Simulation summary

formula	space group	theory	remark	result
orthorhombic Sn₃Cd₃Lu₂	Fmmm, No. 69	LDA	-	total spin moment 0.00 μB per formula unit
monoclinic TaAm₂CeO₆	P2₁/c, No. 14	r²SCAN+U	-	magnetic moment 0.00 μB per formula unit
monoclinic W₆VTa₄Hf₂	Cm, No. 8	r²SCAN	the magnetic order is undecided	total magnetic moment per formula unit 0.43 μB
orthorhombic EuLiPSe₄	Ama2, No. 40	B3LYP	in its own antiferromagnetic order	total magnetic moment per formula unit 0.00 μB
monoclinic ZnCdAs₄	P2₁/c, No. 14	HSE06	-	magnetic moment 0.00 μB per formula unit
orthorhombic ZnCdS₂	Pna2₁, No. 33	r²SCAN	-	net moment per formula unit 0.00 μB
trigonal PbSiP	P3̄m1, No. 164	optB86b-vdW	-	total magnetic moment 0.00 μB/formula unit
monoclinic Nb₂VHfN₄	P2/m, No. 10	r²SCAN+rVV10	doubtful: the run may have ended in a false, metastable or unconverged electronic or spin state	net magnetic moment 0.07 μB/formula unit
tetragonal FeMnSe₂	P4̄m2, No. 115	rev-vdW-DF2	other calculations of this phase find no net moment	total spin moment per formula unit 3.04 μB
rhombohedral VNbLaBaO₆	R3̄, No. 148	HSE06	-	magnetic moment 0.00 μB per formula unit
MnCrP8	C2	PBEsol	another spin order may be lower	magnetic moment per formula unit 1.28 μB
orthorhombic InPbCaLiSe₄	Imma, No. 74	r²SCAN	-	net moment per formula unit 0.00 μB